compound & space group & method & result \\
\hline
Nb3Pd & Cmmm & DFT-PBEsol & cell volume 133.4 Å³; number of formula units Z 2 \\
SiTe & Imma & r2SCAN+D3(BJ) & cell volume (Z = 4) 248.4 Å³ \\
Cd & Fm-3m & PBEsol+D3(BJ) & cell volume (4 atoms) 78.56 Å³ \\
Ba2WO4(O2) & P2_1/c & r2SCAN+rVV10 & cell volume (Z = 4) 641.9 Å³ \\
Ti3TaRu3Co & P4mm & DFT (r2SCAN) & cell volume 115.9 Å³; number of formula units Z 1 \\
Sb2O5 & Cmcm & DFT-PBEsol & cell volume 391.4 Å³; number of atoms in the cell 28 \\
Ti2VC & P6_3/mmc & DFT-PBEsol & cell volume 103.3 Å³; number of atoms in the cell 8 \\
CrRh3 & Pm-3m & DFT-PBEsol & cell volume (Z = 1) 52.26 Å³ \\
K2Ag4S3 & C2/m & DFT (r2SCAN) & cell volume 824.1 Å³; number of formula units Z 4 \\
Ba2MgAu & R3m & PET-OMat-S (machine-learned potential) & cell volume (hexagonal axes) 535.8 Å³; number of formula units Z 3; volume per atom 44.65 Å³ \\
chalcopyrite MgGeP2 & - & DFT (LDA) & cell volume 343.5 Å³; number of atoms in the cell 16 \\
Ta4Ga2CN & P-3m1 & DFT-PBEsol & cell volume (Z = 1) 110.2 Å³ \\